Within r2SCAN+rVV10 shifted to the HSE06 gap, BaGdAgTe2Se [Cmcm] is found to have a theoretical onset above band gap of 0.36 eV, an onset of direct absorption at 10 per μm of 2.68 eV, a direct absorption at 589 nm of 2.7 per μm and an efficiency of an ideal solar cell 0.5 μm thick by direct absorption of 19.1 %.
Within r2SCAN+U+rVV10, CrVI6 [C2/c] is found to have a volume of 34.9 Å³ per atom.
Br4Cl2Cs2Th [C2/m] was studied in r2SCAN+rVV10, where its density equals 4.47 g/cm³.
A V_{Ni} center in F6NiSr [R-3m] was studied in r2SCAN with HSE06 band edges (remark: further charges may be stable), where its transition level above valence band (-2/-4) equals 3.87 eV and its transition level below conduction band (-2/-4) equals 0.07 eV.
the hexagonal Cd(0001)/monoclinic PbTi3O7(001) interface was studied in r2SCAN+rVV10, where its shortest distance across equals 2.39 Å and its interface dipole equals -0.594 eV.
R-3 MnTiO3(01-12) on P63/mmc InGaO3(0001) was studied in r2SCAN+rVV10, where its work of separation equals 1.21 J/m², its shortest distance across equals 1.75 Å and its interface dipole equals -0.106 eV.
Within r2SCAN+rVV10, TaCu5 [Cmmm] is found to have a density of states within about 0.2 eV of the Fermi level of 0.554 states/eV per atom.
Within hybrid DFT (HSE06), K3NpSb2Te6 [C2/m] is found to have a theoretical band gap of 1.96 eV.
CdHP2 [P21/c] was studied in DFT (r2SCAN), where its density equals 3.76 g/cm³, its energy above competing phases equals 43 meV/atom and its cohesive energy equals 2.65 eV/atom.
Within v2-sregTM, L10 MnPd [P4/mmm] (+1% uniaxial strain parallel to [001]) is found to have a density of states within about 0.4 eV of the Fermi level of 0.412 states/eV per atom and a largest spin moment on one atom of 3.908 μB. As measured, unstrained MnPd (CuAuI type, P4/mmm) has an ordered moment of 4.4 μB (for Mn, 298 K, neutron diffraction).
Within hybrid DFT (HSE06), Hg2ZnSeTe2 [I-4m2] is found to have a formation energy of -0.40 eV per atom.
The Hf_{Al}–N_{O} complex in corundum (Al2O3) was studied in hybrid DFT (HSE06) (remark: Hf_Al–N_O(+4) may not be converged; shallow levels aren't counted), where its highest stable charge equals 4 e.
Within r2SCAN+U+rVV10, Cl6Cs2Cu2Tl [C2/m] is found to have a mean Bader charge (Cs) of 0.88 e, a mean Bader charge (Tl) of 0.95 e, a mean Bader charge (Cu) of 0.61 e and a mean Bader charge (Cl) of -0.66 e.
Within r2SCAN+rVV10, AtPoSc [Pmmn] is found to have an electrons per atom (filled shells, Sc 3d) of 1.7, a band centre from the valence band top (filled shells, Sc 3d) of -2.40 eV, an electrons per atom (filled shells, Po 6p) of 4.6, a band centre from the valence band top (filled shells, Po 6p) of -2.41 eV, an electrons per atom (filled shells, At 6p) of 5.3 and a band centre from the valence band top (filled shells, At 6p) of -2.68 eV.
Sn6AsTe3Se2 [C2/m] was studied in r2SCAN+rVV10, where its colour CIELAB (L*) equals 88, its colour CIELAB (a*) equals 1, its colour CIELAB (b*) equals 2 and its colour CIELAB (C*) equals 2.
Cu2SnTe3 [Imm2] was studied in SevenNet-0 (machine-learned potential), where its lowest optical phonon at the zone centre (negative if imaginary) equals 40.09 cm⁻¹.
Within DFT (r2SCAN), Ca2CrH6 [Fm-3m] is found to have an electrons per atom (filled shells, Cr 3d) of 5.4, a band centre from the Fermi level (filled shells, Cr 3d) of -2.62 eV, an electrons per atom (filled shells, H 1s) of 1.4 and a band centre from the Fermi level (filled shells, H 1s) of -4.82 eV.
Ag2Au2Bi [C2/m] was studied in DFT (r2SCAN) (remark: metallic, and in good metals electrons carry most of the heat), where its bulk over shear modulus equals 7.08, its longitudinal sound speed equals 2.89 km/s, its transverse sound speed equals 0.99 km/s, its mean sound speed equals 1.13 km/s, its Debye temperature equals 124 K and its minimum lattice thermal conductivity equals 0.37 W/(m K).
Within r2SCAN+rVV10, Br6SiTb4 [Pbam] is found to have a shear modulus of 11.6 GPa, a Young's modulus of 29.3 GPa, a Poisson ratio of 0.27, a density of 5.18 g/cm³, a hydrostatic bulk modulus of 20.4 GPa and a universal anisotropy index of 3.1.
Within r2SCAN+rVV10 with HSE06 band edges, the α-W(111)/cubic K2O(111) interface (remark: this method failed a lab check: a barrier's change between two metals on one substrate) is found to have an electron barrier of -0.0286 eV and a hole barrier of 3.24 eV.
Within DFT (r2SCAN), Mg2Pd3P [R-3m] is found to have a reflectance (450 nm) of 50 %, a reflectance (550 nm) of 57 %, a reflectance (633 nm) of 61 % and a reflectance (650 nm) of 62 %.
Within DFT (r2SCAN), AgMg2Zn [P4/mmm] is found to have a resistivity times mean free path along worst axis of 10.6 ×10⁻¹⁶ Ω m².
CdCrO6Pu [P-31c] was studied in hybrid DFT (HSE06), where its theoretical band gap equals 1.63 eV.
The (102) surface of Tl3InSb2Te2Se4 [P2/m] was studied in DFT (r2SCAN), where its surface energy equals 0.18 J/m².